Calculated properties

At the r²SCAN+D3(BJ) level, the barium strontium tungsten oxide Ba2SrWO6 (space group No. 12) shows a volume of the conventional unit cell (20 atoms) of 313.8 Å³ and a volume per atom of 15.69 Å³.

According to r2SCAN, the Mn-Fe-Pt-Ga compound MnFePtGa (space group No. 44) has a unit cell volume (Z = 2) of 111.6 Å³.